HSE06 + SOC predicts that electrons in Ca4SiN4 (P21/c) has a S (300 K, doping 1e+18 cm⁻³) of -406 μV K⁻¹, a S (300 K, doping 1e+19 cm⁻³) of -216 μV K⁻¹ and a S (300 K, doping 1e+20 cm⁻³) of -72 μV K⁻¹.
HSE06 + SOC gives p-type conduction in Sr4RhNbO8 (strontium rhodium niobium oxide) (Cmmm, no. 65) a S (300 K, doping 1e+18 cm⁻³) of 665 μV K⁻¹, a S (300 K, doping 1e+19 cm⁻³) of 467 μV K⁻¹, a S (300 K, doping 1e+20 cm⁻³) of 270 μV K⁻¹ and a S (300 K, doping 1e+21 cm⁻³) of 97 μV K⁻¹.
HSE06 + SOC gives p-type conduction in BiIrTe (bismuth iridium telluride) (P213, no. 198) a S (300 K, doping 1e+18 cm⁻³) of 497 μV K⁻¹, a S (300 K, doping 1e+19 cm⁻³) of 301 μV K⁻¹, a S (300 K, doping 1e+20 cm⁻³) of 129 μV K⁻¹ and a S (300 K, doping 1e+21 cm⁻³) of 44 μV K⁻¹.
HSE06 + SOC predicts that holes in Cs2Ni3Se4 (Fmmm) has a S (300 K, doping 1e+18 cm⁻³) of 613 μV K⁻¹, a S (300 K, doping 1e+19 cm⁻³) of 414 μV K⁻¹, a S (300 K, doping 1e+20 cm⁻³) of 218 μV K⁻¹ and a S (300 K, doping 1e+21 cm⁻³) of 44 μV K⁻¹.
HSE06 + SOC predicts that CB electrons in Sr2ScAlS5 (strontium scandium aluminum sulfide) (Cmc21, no. 36) has a S (300 K, doping 1e+18 cm⁻³) of -449 μV K⁻¹, a S (300 K, doping 1e+19 cm⁻³) of -256 μV K⁻¹, a S (300 K, doping 1e+20 cm⁻³) of -100 μV K⁻¹ and a S (300 K, doping 1e+21 cm⁻³) of -16 μV K⁻¹.
HSE06 + SOC predicts that p-type conduction in LaSb3O9 (Cmcm, no. 63) has a S (300 K, doping 1e+18 cm⁻³) of 637 μV K⁻¹, a S (300 K, doping 1e+19 cm⁻³) of 439 μV K⁻¹, a S (300 K, doping 1e+20 cm⁻³) of 243 μV K⁻¹ and a S (300 K, doping 1e+21 cm⁻³) of 65 μV K⁻¹.
HSE06 + SOC predicts that electrons in BaCaMgTe3 (Cmcm) has a S (300 K, doping 1e+18 cm⁻³) of -388 μV K⁻¹, a S (300 K, doping 1e+19 cm⁻³) of -199 μV K⁻¹ and a S (300 K, doping 1e+20 cm⁻³) of -62 μV K⁻¹.
r²SCAN + SOC gives p-type conduction in HfAl4C4 (hafnium aluminum carbide) (P-3m1, no. 164) (remark: The undoped crystal's own electrons and holes change the coefficient by 10 μV/K or more up to 10²¹ per cm³ at 300 K, up to 10²¹ at 600 K and up to 10²¹ at 900 K, and the second set's often at heavier doping and lower temperature too. Those values, of which some even have their sign reversed, hang on the overlap, and on giving electrons and holes the same relaxation time. r2SCAN can close a real gap) a S (300 K, doping 1e+18 cm⁻³) of 1 μV K⁻¹, a S (300 K, doping 1e+19 cm⁻³) of 1 μV K⁻¹, a S (300 K, doping 1e+20 cm⁻³) of 2 μV K⁻¹ and a S (300 K, doping 1e+21 cm⁻³) of 5 μV K⁻¹.
r²SCAN + SOC predicts that p-type conduction in N-niobia (C2/m, no. 12) (remark: The holes are so heavy that they may hop rather than move in bands, which the calculation assumes) has a S (300 K, doping 1e+18 cm⁻³) of 725 μV K⁻¹, a S (300 K, doping 1e+19 cm⁻³) of 526 μV K⁻¹, a S (300 K, doping 1e+20 cm⁻³) of 327 μV K⁻¹ and a S (300 K, doping 1e+21 cm⁻³) of 116 μV K⁻¹.
HSE06 + SOC gives p-type conduction in SeS2 (selenium disulphide) (C2, no. 5) a S (300 K, doping 1e+18 cm⁻³) of 538 μV K⁻¹, a S (300 K, doping 1e+19 cm⁻³) of 341 μV K⁻¹, a S (300 K, doping 1e+20 cm⁻³) of 156 μV K⁻¹ and a S (300 K, doping 1e+21 cm⁻³) of 50 μV K⁻¹.
r²SCAN + SOC predicts that holes in MoP2O8 (P21212) (remark: The holes are so heavy that they may hop rather than move in bands, which the calculation assumes) has a S (300 K, doping 1e+18 cm⁻³) of 789 μV K⁻¹, a S (300 K, doping 1e+19 cm⁻³) of 590 μV K⁻¹, a S (300 K, doping 1e+20 cm⁻³) of 392 μV K⁻¹ and a S (300 K, doping 1e+21 cm⁻³) of 193 μV K⁻¹.
r²SCAN + SOC predicts that CB electrons in pyrochlore calcium pyroantimonate (remark: The undoped crystal's own electrons and holes change the coefficient by 10 μV/K or more up to 10¹⁸ per cm³ at 600 K and up to 10¹⁹ at 900 K, and the second set's often at heavier doping and lower temperature too. Those values hang on the gap, and on giving electrons and holes the same relaxation time. r2SCAN usually makes a gap too narrow. HSE06 gives these bands a gap of 1.44 eV) has a S (300 K, doping 1e+18 cm⁻³) of -336 μV K⁻¹, a S (300 K, doping 1e+19 cm⁻³) of -154 μV K⁻¹ and a S (300 K, doping 1e+20 cm⁻³) of -43 μV K⁻¹.